Compound	Space group	Case	Theory	Remark	Result	experiment
GaInO₃	P6₁	uniaxial strain ∥ [0001]: -3%, transverse dimensions constant	HSEsol	-	calculated band gap 3.6 eV	unstrained GaInO3 (β-Ga2O3 type, C2/m): band gap = 3.3 eV (approximate)
PuC₁₀O₂N₂H₁₀Cl₄	P1̄	-	r2SCAN+rVV10	-	energy above hull 239 meV/atom; cohesive energy 4.85 eV/atom; density 2.65 g/cm³; formation energy with spin-orbit coupling -0.555 eV/atom	-
Hg2BC2	I4/mmm	-	MS-B86bl	-	volume 14 Å³ per atom	-
tetragonal tin monoxide	-	defect pair of Na incorporated on the Sn sublattice and Ga incorporated on the Sn sublattice	HSE06	-	net spin moment (charge 0) 0 μB; net spin moment (charge -2) 0 μB	-
Ga₃Li₄Si₃O₁₂Cl	P4̄3n	-	r2SCAN	-	quadrupole coupling size (Ga) 4.53 MHz; highest NQR line (Ga) 2.26 MHz; field gradient Vzz (Si) 0.47 ×10²¹ V/m²; field gradient's asymmetry (Si) 0.00; field gradient Vzz (O) 6.72 ×10²¹ V/m²; field gradient's asymmetry (O) 0.92	-
MoP(101̄1) on LaOS(111)	-	-	r2SCAN+rVV10	this method failed a lab check: work of separation	work of separation 1.52 J/m²	-
magnesium orthovanadate (Mg₃V₂O₈)	R3̄m	Tm incorporated on the Mg sublattice	r2SCAN with HSE06 band edges	-	zero phonon line (hole capture at charge 0) 3.97 eV; relaxation energy (hole capture at charge 0) 0.40 eV; mean phonon energy (hole capture at charge 0) 92 meV; lower bound on the Huang Rhys factor (hole capture at charge 0) 4.3; classical barrier to nonradiative capture (hole capture at charge 0) 8.04 eV; emission peak if radiative (hole capture at charge 0) 3.58 eV	-
TaSc₃Li₄S₈	R3̄m	-	HSE06	-	calculated band gap 0.0 eV	-